According to DFT (r2SCAN), trigonal Cs₂Sc(HPO₃)₂F [P3̄m1] has a cell volume (Z = 1) of 243.3 Å³.
According to PET-OMat-S (machine-learned potential), trigonal WSiC₂ [P3m1] has a cell volume of 187.0 Å³ and a number of atoms in the cell of 16.
At the MACE-MPA-0 (machine-learned potential) level, hexagonal NbMoNi₆ [P6̄m2] shows a cell volume (Z = 1) of 97.47 Å³.
At the HSE06+D3 level, Cl [I4/m] shows a cell volume (16 atoms) of 580.4 Å³ and a volume per atom of 36.27 Å³.
According to DFT (PBEsol), CaSnO3 [R-3] has a cell volume (hexagonal axes, 30 atoms) of 399.6 Å³ and a volume per atom of 13.32 Å³.
At the GAM level, tetragonal Ga₂GeS [I4̄2d] shows a cell volume (Z = 4) of 390.9 Å³.
At the DFT (r2SCAN) level, TiCoSn [F-43m] shows a cell volume of 208.8 Å³ and a number of formula units Z of 4.
At the DFT (PBE) level, Ho3Cr3GeSi5 [Imm2] shows a cell volume of 805.0 Å³, a number of atoms in the cell of 48 and a volume per atom of 16.77 Å³.
According to r2SCAN+U, triclinic Mn₃Fe₄V₆O₂₄ [P1̄] has a cell volume (37 atoms) of 470.6 Å³ and a volume per atom of 12.72 Å³.
At the DFT (PBEsol) level, trigonal Ga₅AlP₆ [P3m1] shows a cell volume (Z = 1) of 241.9 Å³ and a volume per atom of 20.16 Å³.
At the DFT (r2SCAN) level, rhombohedral Mg₂Hf₂Pt₃ [R3̄m] shows a cell volume (hexagonal axes, 21 atoms) of 397.3 Å³.
According to DFT (r2SCAN), YSc2Sn [Cmcm] has a cell volume of 420.8 Å³ and a number of formula units Z of 4.
According to SevenNet-0 (machine-learned potential), tetragonal PtAlSi [P4/nmm] has a cell volume of 100.3 Å³, a number of atoms in the cell of 6 and a volume per atom of 16.71 Å³.
According to DFT (PBEsol), cubic Co₃Ga [Pm3̄m] has a cell volume (Z = 1) of 44.14 Å³ and a volume per atom of 11.03 Å³.
At the r2SCAN+U level, rhombohedral MgTi₃O₆ [R3̄] shows a cell volume (hexagonal axes, 30 atoms) of 325.8 Å³ and a volume per atom of 10.86 Å³.
At the DFT (r2SCAN) level, LuBO3 [Cmcm] shows a cell volume of 627.0 Å³ and a number of atoms in the cell of 60.
According to rev-vdW-DF2, GeZnSeTe [P-6m2] has a cell volume (8 atoms) of 243.2 Å³.
At the DFT (LDA) level, tetragonal KCd₄Sb₃ [P4/mmm] shows a cell volume (Z = 1) of 226.1 Å³.
According to HSE06+D3, monoclinic Cs₂MgGeTe₂Se₂ [C2/c] has a cell volume (64 atoms) of 2267 Å³ and a volume per atom of 35.42 Å³.
According to SevenNet-0 (machine-learned potential), monoclinic Pb₂Si₂CGe₃ [Pm] has a cell volume of 193.7 Å³ and a number of formula units Z of 1.
According to DFT (r2SCAN), hexagonal Hf₆CoIn₂ [P6̄2m] (remark: doubtful) has a cell volume of 185.7 Å³ and a number of atoms in the cell of 9.
At the PET-OMAD-S (machine-learned potential) level, cubic CaB₆ (calcium hexaboride) [Pm3̄m] shows a cell volume of 70.35 Å³, a number of formula units Z of 1 and a volume per atom of 10.05 Å³.
According to DFT (PBE), trigonal In₂AlN₂As [P3m1] has a cell volume (Z = 1) of 108.5 Å³.
At the DFT (PBEsol) level, hexagonal Zr₅Sn₃C [P6₃/mcm] shows a cell volume of 353.5 Å³ and a number of atoms in the cell of 18.